DFT results

LiVCoGa (space group F-43m)
functional: r2SCAN
energy above the convex hull: 66 meV per atom
atomization energy per atom: 3.69 eV per atom
density ρ: 6.70 g/cm3

BaPr2MnS5 (space group I4/mcm)
functional: r2SCAN
remark: 4f levels left out
energy above the convex hull: 0.0 meV per atom
density ρ: 4.82 g/cm3
total magnetization excluding 4f moments: 0.00 μB per formula unit

La2OSe2 (space group Cmc21)
functional: r2SCAN+rVV10
energy above the convex hull: 47 meV per atom
atomization energy per atom: 6.19 eV per atom
density ρ: 6.00 g/cm3

PuOBr (space group P4/nmm)
functional: r2SCAN+rVV10
energy above the convex hull: 0.0 meV per atom
atomization energy per atom: 5.61 eV per atom
density ρ: 9.41 g/cm3
formation energy E_f calculated with spin–orbit coupling (SOC): -2.901 eV per atom
experiment: density = 9.07 g/cm³ (tetragonal, PbFCl type), formation enthalpy = -872.8 kJ/mol, or -3.015 eV/atom